Computed values

2H-WSe₂ by DFT-LDA -> volume of the conventional unit cell (6 atoms) 117.0 Å³
Cd₇S₂Se₂Te₃ (R3m) by Stillinger-Weber (force field) -> volume of the unit cell (hexagonal axes, 42 atoms) 1233 Å³
intermetallic TaW₇ (C2/m) by r²SCAN -> unit-cell volume (Z = 2) 257.8 Å³
Hf₃C₂N (I4/mmm) by r2SCAN+rVV10+SOC -> conventional cell volume (Z = 2) 145.1 Å³, volume per atom 12.09 Å³
YNi4Cu (F-43m) by SevenNet-0 (machine-learned potential) -> cell volume 324.8 Å³, number of formula units Z 4
La2CuAlO5 (P-6m2) by GGA-PBE -> unit cell volume (9 atoms) 142.5 Å³
YLuAl2O6 (I-42m) by MACE-MPA-0+D3(BJ) (machine-learned potential) -> unit cell volume 197.9 Å³, number of formula units Z 2, volume per atom 9.893 Å³
Rb2Lu2TeS3 (R3m) by r2SCAN+rVV10 -> cell volume (hexagonal axes) 669.6 Å³, number of formula units Z 3
Li₄VReO₆ (lithium vanadium rhenium oxide) (C2/c) by PBE+U -> cell volume 445.0 Å³, number of atoms in the cell 48
NpPt₂Ge₂ (neptunium platinum germanide) (P2₁/c) by r²SCAN -> volume of the unit cell 378.6 Å³, number of atoms in the cell 20
KCdZn₂B₂O₆F (P3̄1c) by r2SCAN+rVV10 -> volume of the conventional unit cell (Z = 2) 325.8 Å³, volume per atom 12.53 Å³
LiCoAl₂O₅ (lithium cobalt aluminum oxide) (P2/m) by r2SCAN+U -> cell volume V (Z = 1) 87.03 Å³
TaCs₂SI₅ (I4mm) by DFT-LDA -> volume of the conventional unit cell (18 atoms) 663.8 Å³
CuBeInS₃ (copper beryllium indium sulfide) (P6₁) by r²SCAN -> unit-cell volume (36 atoms) 669.6 Å³
intermetallic Ca₆NiAl₂ (Immm) by r²SCAN -> cell volume (Z = 4) 1085 Å³, volume per atom 30.13 Å³
Mg4RhPdGe2 (P-6m2) by r²SCAN -> volume of the conventional unit cell 140.2 Å³, number of atoms in the cell 8
Pb₂Cs₂Br₅I (Cmmm) by GGA-PBEsol -> unit cell volume (20 atoms) 839.2 Å³, volume per atom 41.96 Å³
TiSn2SiO8 (Cmm2) by GGA-PBEsol -> cell volume V 253.9 Å³, number of atoms in the cell 24
Pb₃SeTe₂ (C2/c) by DFT-LDA -> unit-cell volume (24 atoms) 753.3 Å³, volume per atom 31.39 Å³
KBiTi₂O₆ (potassium bismuth titanium oxide) (I4̄2m) by GGA-PBE -> unit cell volume 242.7 Å³, number of formula units Z 2
intermetallic VMnAl₂ (Imm2) by HSE -> cell volume V 99.86 Å³, number of atoms in the cell 8
Mg₃HgZn₄Se₈ (magnesium mercury zinc selenide) (P3m1) by GGA-PBEsol -> cell volume V (16 atoms) 393.5 Å³
ScAlCO (R-3m) by HSE -> cell volume (hexagonal axes, Z = 6) 277.2 Å³
CdZn₃Te₄ (cadmium zinc telluride) (P4̄3m) by GGA-PBEsol -> cell volume V 235.2 Å³, number of formula units Z 1